Simulation summary

H$_2$ICl$_2$ in C2/c, No. 15; r2SCAN+rVV10; H-1s N(E$_F$) per eV per H atom 0.00; I-5p N(E$_F$) per eV per I atom 0.33; Cl-3p N(E$_F$) per eV per Cl atom 0.002
InSb(110) with a tetragonal HfO$_2$(101) overlayer; r2SCAN+rVV10 with HSE06 band edges; barrier height for holes going from the film to the substrate -4.20 eV; barrier height for electrons going from the substrate to the film 2.02 eV